Calculated properties

Crystal  Symmetry  Case  Functional  Remark  Result
MgVF4  Cmmm  -  r²SCAN+U  -  rms displacement at 298 K (Mg, a) 0.077 Å; rms displacement at 298 K (Mg, b) 0.091 Å; rms displacement at 298 K (Mg, c) 0.075 Å; rms displacement at 298 K (V, a) 0.074 Å; rms displacement at 298 K (V, b) 0.079 Å; rms displacement at 298 K (V, c) 0.074 Å
rhombohedral PZO  R3c  -  r²SCAN  -  net moment 0.0 μB per atom
CaV2O4  C2221  -  r²SCAN+U  -  percent change of axes for 1 percent of volume (a) 0.33; percent change of axes for 1 percent of volume (b) 0.36; percent change of axes for 1 percent of volume (c) 0.31
Sc2TeSe2  Immm  -  HSE06+SOC  -  undoped Seebeck coefficient (a, 600 K) 594 μV/K; undoped Seebeck coefficient (a, 900 K) 315 μV/K; undoped Seebeck coefficient (b, 900 K) -174 μV/K; undoped Seebeck coefficient (c, 600 K) 56 μV/K; undoped Seebeck coefficient (c, 900 K) 73 μV/K
T-yttrium niobate  -  zirconium incorporated on the yttrium sublattice (ZrY), Δμ at the growth limit of lowest defect ΔH_f  r²SCAN with HSE06 band edges  further charges may be stable  formation energy with Fermi level at valence band top (charge +1) -3.73 eV; formation energy with Fermi level at valence band top (charge 0) 0.65 eV
CeRhSb  Pnma  -  r²SCAN  -  interband ε2 (0.5 eV) 34; interband ε2 (0.75 eV) 15; interband ε2 (1 eV) 21; interband ε2 (1.25 eV) 20; interband ε2 (1.5 eV) 17; interband ε2 (2 eV) 17
KTmO2  P63/mmc  wavelength: 213, thickness: 1200, diameter: 40, bias: 3, gap: HSE06, bands: semilocal  a photodiode's simulation (drift-diffusion, with HSE06's gap and AMSET on r²SCAN's bands)  -  photodiode bandwidth 7.73 GHz; quantum efficiency at 213 nm 99 %; bandwidth-efficiency product 7.67 GHz; saturation current density 1826.6 A/cm²
Am2ClF6  C2/m  -  r²SCAN  -  net moment 1.2 μB per atom